At the HSE06 level, rhombohedral CrY₂N (R3̄m, no. 166) shows a cell volume V (hexagonal axes) of 250.2 Å³ and a number of formula units Z of 3.